| compound | symmetry | case | theory | calculated E_gap [eV] | observed |
|---|---|---|---|---|---|
| iridium | R-3m, no. 166 | - | HISS | 0.00 | Ir (phase not stated): band gap 0 eV (metallic, no gap) |
| molybdenum oxytetrachloride | P-1, no. 2 | - | HSE06 hybrid DFT | 2.35 | - |
| Au2AsSe | R-3m, no. 166 | lattice parameters set to Au2SbSe values | HSE12s | 0.00 | - |
| USc3K3S8 | R-3m, no. 166 | - | HSE06 hybrid DFT | 2.39 | - |
| CdZnRu4Y6 | P4/mmm, no. 123 | 2/2 superlattice | r2SCAN meta-GGA | 0.00 | - |
| Al8CuY23O48 | Pm, no. 6 | - | HSE06 hybrid DFT | 2.54 | - |
| PuCaTlBr6 | P-31c, no. 163 | - | r2SCAN+rVV10 | 1.08 | - |
| ZnLiRbSe2 | I-4m2, no. 119 | - | TASK | 3.60 | - |